Computed values

At the r²SCAN with HSE06 band edges level, the point defect Co_Zn in Zn₂GeSiN₄ (P2₁, No. 4) (Wyck. 2a, frac. coords. 0.08 0 0.37) shows a zero-phonon transition energy for electron capture by the q = +1 defect of 2.99 eV, a d_FC (electron capture, initial charge state +1) of 0.41 eV, a mean phonon energy ħω for electron capture at q = +1 of 79 meV, a S (Huang–Rhys, lower bound) for e⁻ capture at q = +1 of 5.2, a classical electron capture barrier for charge state +1 of 4.05 eV and a PL peak position for radiative electron capture by the +1 charge state of 2.58 eV.
According to r²SCAN+SOC, CdSnSbP (Cc, No. 9) (remark: The undoped crystal's own electrons and holes change the coefficient by 10 μV/K or more up to 10¹⁸ per cm³ at 600 K and up to 10¹⁹ at 900 K, and the second set's often at heavier doping and lower temperature too. Those values, of which some even have their sign reversed, hang on the gap, and on giving electrons and holes the same relaxation time. r2SCAN usually makes a gap too narrow. HSE06 gives these bands a gap of 0.56 eV) has an intrinsic Seebeck coefficient at room temperature with DOS scattering of -442 μV K⁻¹, an intrinsic Seebeck coefficient at 600 K with DOS scattering of -213 μV K⁻¹ and an intrinsic Seebeck coefficient at 900 K with DOS scattering of -137 μV K⁻¹.
At the r²SCAN+U level, manganochromite (MnCr₂O₄) shows an average on-site force constant of Mn of 171 N/m, an average on-site force constant of Cr of 377 N/m and an average on-site force constant of O of 232 N/m.
At the HSE06+SOC level, holes in the valence band of RbAlAs₂O₇ (P1̄, No. 2) (remark: The holes are so heavy that they may hop rather than move in bands, which the calculation assumes) shows a thermopower at 600 K for a doping level of 1e+18 cm⁻³ of 765 μV K⁻¹, a thermopower at 600 K for a doping level of 1e+19 cm⁻³ of 567 μV K⁻¹, a thermopower at 600 K for a doping level of 1e+20 cm⁻³ of 368 μV K⁻¹ and a thermopower at 600 K for a doping level of 1e+21 cm⁻³ of 166 μV K⁻¹.